| compound | space group | system | theory | polar optical phonon scattering rate of holes in the pure crystal at 300 K [per ps] | S (AMSET, p = 10¹⁹ cm⁻³, T = 300 K) [μV K⁻¹] |
|---|---|---|---|---|---|
| TiAuAl | F-43m | temperature: 300, bands: hse06, carriers: holes, doping: 19 | AMSET without the carriers' screening of phonons (r²SCAN's bands fitted to HSE06's, with spin-orbit coupling) | 13.3 | 553 |